At the hybrid DFT (HSE06) level, orthorhombic Co1 Ge1 V1 (#62) shows a smallest eigenvalue of the electron effective-mass tensor of 0.83 m_e, a largest eigenvalue of the electron effective-mass tensor of 1.8 m_e, a conduction-band density-of-states effective mass of 2.1 m_e, an effective DOS Nc (T = 300 K) of 7.7e+19 cm^-3, an effective mass of a hole (m*h) of 1.4 m_e and a minimum hole effective mass over all directions of 1.2 m_e.